Computed values

TiTa2Nb6 [C2/m, monoclinic]; r²SCAN; modulus of rigidity (G) 39.1 GPa; E 109 GPa; Poisson's ratio ν 0.39; density ρ 9.96 g/cm^3; bulk modulus (K) 173 GPa; Ranganathan–Ostoja-Starzewski anisotropy index 0.43
SrLaPd2 [Pmmn, orthorhombic]; r²SCAN; modulus of rigidity (G) 19 GPa; E 51 GPa
YRuSi [Pnma, orthorhombic]; r²SCAN; modulus of rigidity (G) 56 GPa; E 149 GPa
LaFeNiSi2 [I-4m2, tetragonal]; r²SCAN; modulus of rigidity (G) 68.5 GPa; E 170 GPa; Poisson's ratio ν 0.24; density ρ 6.17 g/cm^3; bulk modulus (K) 110 GPa; Ranganathan–Ostoja-Starzewski anisotropy index 0.37
Ag4CdP12 [Pbcn]; r²SCAN; modulus of rigidity (G) 26 GPa; E 69 GPa
LiGaO2 [I-42d, tetragonal]; r2SCAN+rVV10; modulus of rigidity (G) 48 GPa; E 124 GPa
DyMn2 [Cmcm, orthorhombic]; r²SCAN; modulus of rigidity (G) 41.7 GPa; E 99.7 GPa; Poisson's ratio ν 0.20; density ρ 7.77 g/cm^3; bulk modulus (K) 54.5 GPa; Ranganathan–Ostoja-Starzewski anisotropy index 0.09 [experiment: DyMn2 (C15, Fd-3m): bulk modulus = 63.2 GPa]
Ba3Sr4(BO3)3F5 [P6_3mc, hexagonal]; r²SCAN; modulus of rigidity (G) 38.9 GPa; E 99.5 GPa; Poisson's ratio ν 0.28; density ρ 4.88 g/cm^3; bulk modulus (K) 75.0 GPa; Ranganathan–Ostoja-Starzewski anisotropy index 0.08 [experiment: density = 4.814 g/cm³ (calculated from X-ray cell, X-ray diffraction)]
Hf4Pd [I4/mmm, tetragonal]; r²SCAN; modulus of rigidity (G) 48.2 GPa; E 127 GPa; Poisson's ratio ν 0.32; density ρ 13.2 g/cm^3; bulk modulus (K) 115 GPa; Ranganathan–Ostoja-Starzewski anisotropy index 1.6
Zr8C2N3 [C2/m]; r²SCAN; modulus of rigidity (G) 96.2 GPa; E 245 GPa; Poisson's ratio ν 0.27; density ρ 6.64 g/cm^3; bulk modulus (K) 181 GPa; Ranganathan–Ostoja-Starzewski anisotropy index 0.23
K4OsO6 [R-3c, rhombohedral]; r²SCAN; modulus of rigidity (G) 20 GPa; E 50 GPa
BaSr3F8 [Pm-3m, cubic]; r²SCAN; modulus of rigidity (G) 32.3 GPa; E 84.1 GPa; Poisson's ratio ν 0.30; density ρ 4.48 g/cm^3; bulk modulus (K) 70.4 GPa; Ranganathan–Ostoja-Starzewski anisotropy index 0.02